{"compound": "Li₂Pb", "space_group": "I4/mmm", "method": "r²SCAN", "volume of the conventional unit cell (6 atoms) [Å³]": 119.0}
{"compound": "WFePt2", "space_group": "Pmmm", "method": "r²SCAN", "unit-cell volume (4 atoms) [Å³]": 58.32}
{"compound": "Th3P4-type Nd₃Te₄", "method": "MS2", "unit cell volume [Å³]": 835.2, "number of formula units Z": 4}
{"compound": "Sc₂BiSe", "space_group": "R3̄m", "method": "r²SCAN", "volume of the unit cell (hexagonal axes, Z = 3) [Å³]": 282.6}